First-principles data

According to r2SCAN and r2SCAN+rVV10, CsNdTe$_{2}$ (No. 166) has a low-frequency dielectric constant of 12.5.
According to r2SCAN with HSE06 band edges, P-site Si (SiP) in alpha-zinc diphosphide (No. 96) (Wyckoff site 8b, x = 0.18, y = 0.7, z = 0.44, growth conditions minimizing the defect formation energy) (remark: further charges may be stable) has an E$_{form}$ (E$_{F}$ at midgap) of 1.40 eV.
According to DFT (r2SCAN), Y$_{2}$Pd$_{4}$GaSn$_{3}$ (No. 115) has a 4d-projected electron count per Y site in the occupied bands of 1.9, an yttrium 4d band centre (filled states only, Fermi level at zero) of -2.11 eV, a 4d-projected electron count per Pd site in the occupied bands of 9.3, a palladium 4d band centre (filled states only, Fermi level at zero) of -3.51 eV, a 4s-projected electron count per Ga site in the occupied bands of 1.2 and a gallium 4s band centre (filled states only, Fermi level at zero) of -6.67 eV.
According to r2SCAN with HSE06 band edges, the O self-interstitial ($\mathrm{O_{i}}$) in grossite CA2 (optimal growth conditions for forming the defect) (remark: further charges may be stable) has an E$_{form}$ at the VBM (q = 0) of 2.42 eV, an E$_{form}$ at the VBM (q = -1) of 4.92 eV and an E$_{form}$ at the VBM (q = -2) of 7.83 eV.
At the r2SCAN+rVV10 level, Ba$_{3}$TiSb$_{3}$ (No. 64) shows a Ti spin moment magnitude (with SOC) of 0.35 Bohr magnetons.
According to r2SCAN+U, ferrous metasilicate (No. 15) has a highest magnetic moment on any atom of 3.51 Bohr magnetons, a saturation magnetization of 0.00 T and an energetic preference for ferromagnetism over the lowest-lying alternative ordering of -1 meV per magnetic atom.
At the r2SCAN+rVV10 level, ZnSiSb$_{2}$ (No. 122) shows an average phonon frequency of the Zn atoms of 148 1/cm, an average phonon frequency of the Si atoms of 309 1/cm and an average phonon frequency of the Sb atoms of 127 1/cm.
According to r2SCAN+U, V$_{3}$O$_{5}$F (No. 2) has a magnetic moment of 0.44 Bohr magnetons per atom.
According to r2SCAN shifted to the HSE06 gap, Mg$_{3}$Sn(CO$_{3}$)$_{4}$ (No. 155) has an optical absorption edge at 1 μm⁻¹ (direct transitions only) of 5.20 eV, a calculated optical absorption onset relative to E$_{g}$ of 0.00 eV, an optical absorption edge at 10 μm⁻¹ (direct transitions only) of 5.26 eV, a direct absorption coefficient at 589 nm of 0.00 per μm and a limiting efficiency of a 0.5-micrometre-thick solar cell based on the direct absorption spectrum of 0.0 %.
At the r2SCAN+rVV10 level, Fr2RbNbTe4 (I-42m) shows an electron band mass of 0.93 m_e.
At the DFT (r2SCAN) level, NbCr3Ga2C2 (P3m1) shows a real part of the dielectric function at 633 nm of 9.9 and an Im(ε) at 633 nm of 23.
According to hybrid DFT (HSE06), YRuAl (No. 189) has a formation enthalpy of -0.63 eV atom⁻¹.
At the r2SCAN+rVV10 level, demicheleite-(I) (bismuth sulfide iodide) (calculated at 600 K) shows a median MFP of heat-carrying phonons of 5.0 nm, a median heat-carrier speed of 1.2 km/s and a median phonon lifetime (heat-carrying modes) of 4.0 ps.
At the r2SCAN with HSE06 band edges level, a Zr vacancy (VZr) in Bi$_{2}$ZnZrO$_{6}$ (No. 146) (optimal growth conditions for forming the defect) (remark: further charges may be stable) shows an E$_{form}$ at the VBM (q = +1) of 2.66 eV, an E$_{form}$ at the VBM (q = 0) of 3.71 eV, an E$_{form}$ at the VBM (q = -1) of 5.15 eV and an E$_{form}$ at the VBM (q = -4) of 8.84 eV.
At the DFT (r2SCAN) level, BaLaGe (P4/nmm) shows a magnetic moment of 0.00 Bohr magnetons per atom.
According to DFT (r2SCAN), Ba2Bi2OSe4 (C2/m) has a formation enthalpy of -1.48 eV atom⁻¹.